Simulation summary

## MgZr5In4 [#123]
r2SCAN results
interband ε2 at 3 eV: 15
interband ε2 at 5 eV: 11

## VRh2Al3 [P4/mmm]
r2SCAN results
interband ε2 at 3 eV: 14
interband ε2 at 5 eV: 6.2

## ScPt4Zn3 [I4/mmm]
r2SCAN results
interband ε2 at 3 eV: 17
interband ε2 at 5 eV: 8.4

## BaSrZn2 [#123]
r2SCAN results
interband ε2 at 3 eV: 3.4
interband ε2 at 5 eV: 3.5